Simulation summary

S2Sn in Fd-3m, gallium atom occupying a tin lattice site by r2SCAN with HSE06 band edges -> emission width at 300 K (electron capture at charge 0) 0.45 eV